trigonal ZrInLiBr6 (P-31c) by r2SCAN with spin–orbit coupling -> r2SCAN gap with the coupling 1.57 eV
monoclinic TiCu3CsSe4 (P21/m) by r2SCAN with spin–orbit coupling -> r2SCAN gap with the coupling 1.43 eV
monoclinic C12H13Cl3O (P21) by r2SCAN with spin–orbit coupling -> r2SCAN gap with the coupling 3.32 eV
tetragonal Ga2BeS4 (I-4) by r2SCAN with spin–orbit coupling -> r2SCAN gap with the coupling 3.24 eV
monoclinic N2TeS2 (C2/m) by r2SCAN with spin–orbit coupling -> r2SCAN gap with the coupling 0.69 eV